{"compound": "2H-WS2", "system": "biaxially strained by +1.5% in the (0001) plane, cell otherwise fixed", "method": "vdW-DF3-opt2", "total energy per atom referenced to zero strain [meV/atom]": 6.645, "avg. in-plane stress (+ = tension) [GPa]": 4.226}
{"compound": "ordered Cd0.75Zn0.25S0.75Te0.25", "space_group": "#6", "system": "(010) biaxial strain, ε = -1%", "method": "MACE-MPA-0+D3(BJ) (machine-learned potential)", "total energy per atom referenced to zero strain [meV/atom]": 1.102, "avg. in-plane stress (+ = tension) [GPa]": -0.679}
{"compound": "VCoGe", "space_group": "#194", "system": "(0001) biaxial strain, ε = -0.8%", "method": "HSE", "total energy per atom referenced to zero strain [meV/atom]": 2.182, "avg. in-plane stress (+ = tension) [GPa]": -3.649}
{"compound": "Pb4Sn3S6Se", "space_group": "#8", "system": "uniaxial strain ε = -2% along [010]", "method": "GGA-PBEsol", "total energy per atom referenced to zero strain [meV/atom]": 2.065, "uniaxial tensile stress (negative in compression) [GPa]": -1.248}